First-principles data

The (010) surface of CrWO4 (Cmmm) was studied in r²SCAN, where its surface energy equals 1.02 J/m².
Within HSE, interstitial N in amorphous Zr2Al2O7 (mean over sites) (remark: this method failed its lab check; a learned potential made the glass) is found to have a transition level above valence band (-2/-3) of 2.76 eV, a transition level below conduction band (-2/-3) of 2.51 eV, a transition level above valence band (+1/-1) of 2.44 eV, a transition level below conduction band (+1/-1) of 2.83 eV, a transition level above valence band (-1/-3) of 3.12 eV and a transition level below conduction band (-1/-3) of 2.15 eV.
BiIn2RuO8 (Cmmm) was studied in r²SCAN, where its largest spin moment within a sphere equals 0.55 μB.
6H-perovskite Ba3BiRu2O9 was studied in r²SCAN, where its theoretical band gap equals 0.83 eV.
CaLaMgTaO6 (Pc) was studied in r2SCAN+SOC, where its valence spin splitting equals 0.00 meV and its conduction spin splitting equals 0.00 meV.
Within r²SCAN, Zr4AgGa (I422) (remark: without LO-TO splitting) is found to have a highest zone-center phonon frequency of 257 cm⁻¹.
ushkovite (MgFe2(PO4)2(OH)2·8H2O) was studied in r2SCAN+U, where its mean Bader basin volume (Mg) equals 4.6 Å³, its mean Bader basin volume (Fe) equals 7.6 Å³, its mean Bader basin volume (H) equals 1.8 Å³, its mean Bader basin volume (P) equals 2.8 Å³ and its mean Bader basin volume (O) equals 16.1 Å³.
Within r²SCAN, Sc5Pt6In (Immm) is found to have a shear modulus of 39.0 GPa, a Young's modulus of 107 GPa, a Poisson ratio of 0.38, a density of 11.8 g/cm³, a hydrostatic bulk modulus of 148 GPa and a universal anisotropy index of 0.66.
P-type carriers in NaScSi2O6 pyroxene was studied in r2SCAN+SOC, where its highest power factor over relaxation time (300 K) equals 6.2 ×10¹⁰ W/(m K² s), its highest power factor over relaxation time (600 K) equals 15 ×10¹⁰ W/(m K² s) and its highest power factor over relaxation time (900 K) equals 19 ×10¹⁰ W/(m K² s).
Te2O5 (P21) was studied in r²SCAN (remark: signs depend on the cell's orientation), where its second-harmonic coefficient (d23) equals -12.3 pm/V, its second-harmonic coefficient (d22) equals -11.4 pm/V, its second-harmonic coefficient (d14) equals 11.1 pm/V and its second-harmonic coefficient (d16) equals -6.73 pm/V.
amorphous Zr67Si33 oxynitride with 22% N was studied in r2SCAN+rVV10 (remark: a learned potential made the glass), where its Cahill-Pohl minimum thermal conductivity at 300 K equals 1.1 W/(m K), its Cahill-Pohl minimum thermal conductivity at high temperature equals 1.3 W/(m K), its longitudinal speed of sound equals 6.06 km/s and its transverse speed of sound equals 3.22 km/s.
Within r²SCAN, SrPdGaSi2 (I-4m2) is found to have a states at the Fermi level per eV per atom of its element (Sr 4d) of 0.24, a states at the Fermi level per eV per atom of its element (Pd 4d) of 0.19, a states at the Fermi level per eV per atom of its element (Ga 4s) of 0.045, a states at the Fermi level per eV per atom of its element (Ga 4p) of 0.096 and a states at the Fermi level per eV per atom of its element (Si 3p) of 0.23.
Within r2SCAN+rVV10, Fm-3m Rb2TeCl6(111) on I41/amd YPO4(100) is found to have a work of separation of 0.63 J/m², a shortest distance across of 2.75 Å and an interface dipole of -1.57 eV.
Within r²SCAN, Nb2PtSi2 (C2/m) is found to have a reflectance (450 nm) of 49 %, a reflectance (550 nm) of 51 %, a reflectance (633 nm) of 52 % and a reflectance (650 nm) of 53 %.
Within r²SCAN, YMn4Ga8 (I4/mmm) is found to have a net magnetic moment of 0.00 μB per atom.
Ba2Ag2AsP (P-6m2) was studied in HSE, where its lowest optical phonon at the zone centre (negative if imaginary) equals 67.25 cm⁻¹.
Within r²SCAN, MgPtIn (P-62m) is found to have an electrons per atom (filled shells, Pt 5d) of 9.3, a band centre from the Fermi level (filled shells, Pt 5d) of -3.43 eV, an electrons per atom (filled shells, In 5s) of 1.4, a band centre from the Fermi level (filled shells, In 5s) of -5.82 eV, an electrons per atom (filled shells, In 5p) of 2.4 and a band centre from the Fermi level (filled shells, In 5p) of -3.49 eV.
Within r2SCAN+rVV10, La4Sb2O (P2_1/m) is found to have an electrons per atom (filled shells, La 5d) of 2.0, a band centre from the Fermi level (filled shells, La 5d) of -2.25 eV, an electrons per atom (filled shells, La 4f) of 0.2, a band centre from the Fermi level (filled shells, La 4f) of -2.17 eV, an electrons per atom (filled shells, Sb 5s) of 1.5 and a band centre from the Fermi level (filled shells, Sb 5s) of -9.29 eV.
Within r²SCAN, a tellurium dioxide(001) slab (P-42_1m) is found to have a surface ionization energy of 6.31 eV.
Within r²SCAN, K2MgH2F2 (I4/mmm) is found to have a nearest neighbours (Mg–H) of 1.96 Å, a nearest neighbours (Mg–F) of 2.02 Å and a nearest neighbours (K–F) of 2.64 Å.
Eu-151 Mossbauer data on EuNiH3 (Pm-3m) was studied in r²SCAN, where its isomer shift against EuF3 (Eu) equals -9.4 mm/s and its quadrupole coupling (Eu) equals 0.00 mm/s.
CsNaZrSe3 (Cmcm) was studied in r2SCAN+rVV10, where its quadrupole coupling size (Na) equals 0.596 MHz, its highest NQR line (Na) equals 0.309 MHz, its field gradient Vzz (Zr) equals 3.80 ×10²¹ V/m², its field gradient's asymmetry (Zr) equals 0.36, its quadrupole coupling size (Zr) equals 16.2 MHz and its highest NQR line (Zr) equals 4.74 MHz.
HgCd3S2Te2 (P3m1) was studied in MACE-MPA-0 (machine-learned potential), where its formation energy equals -0.43 eV per atom.
SrTi2H6 (P2_1/c) was studied in r2SCAN+rVV10, where its net magnetic moment equals 0.00 μB per atom.
P replacing Si in Al4SiO8 (C2/m) (in the growth that favours it most) was studied in r2SCAN with HSE06 band edges, where its formation energy with Fermi level at valence band top (charge +1) equals -1.71 eV, its formation energy with Fermi level at valence band top (charge 0) equals 3.16 eV and its formation energy with Fermi level at valence band top (charge -1) equals 8.12 eV.
amorphous Si57Al33Y10 oxide was studied in r²SCAN (remark: a learned potential made the glass), where its formation energy equals -3.061 eV/atom.
Y3Ir4P4 (Immm) was studied in r²SCAN, where its absorption of a small sphere in water (400 to 700 nm) equals 11 μm²/μm³ and its absorption of a small sphere in water (700 to 1350 nm) equals 5.6 μm²/μm³.
a Ba2GeTe2Se2(10-4) slab (P2_1/m) (Ba0.5Te0.5 (out of Ba2GeTe2Se2) termination above half a layer of Ba2GeTe2Se2, Ba1.5GeTe1.5Se2 (out of Ba2GeTe2Se2) and Ba2GeTe2Se2, from the bulk band edges) was studied in r2SCAN+rVV10, where its surface electron affinity equals 2.44 eV.
Within r2SCAN with HSE06 band edges, Si on Al's site in chalcopyrite AgAlS2 (I-42d) (in the growth that favours it most) is found to have a formation energy with Fermi level in mid gap of 0.58 eV.
CdZnS2 (Pmc2_1) was studied in r²SCAN, where its refractive indices for light polarised (along a) equals 2.310, its refractive indices for light polarised (along b) equals 2.331 and its refractive indices for light polarised (along c) equals 2.346.
Zr6SnBi (Amm2) was studied in r²SCAN (remark: metallic, and in good metals electrons carry most of the heat), where its bulk over shear modulus equals 2.38, its longitudinal sound speed equals 4.50 km/s, its transverse sound speed equals 2.33 km/s, its mean sound speed equals 2.61 km/s, its Debye temperature equals 275 K and its minimum lattice thermal conductivity equals 0.64 W/(m K).
GaGeS (R-3m) was studied in r2SCAN+rVV10 shifted to the HSE06 gap, where its theoretical onset above band gap equals 0.56 eV, its onset of direct absorption at 10 per μm equals 3.02 eV, its direct absorption at 589 nm equals 2.8 per μm and its efficiency of an ideal solar cell 0.5 μm thick by direct absorption equals 16.0 %.